We ran HSE06 on Sr on La's site next to a vacancy of La in hexagonal La2O3 (P-3m1) (remark: the host may rearrange around Sr_La–v_La(0)) and found that its net spin moment (charge 0) is 0 μB.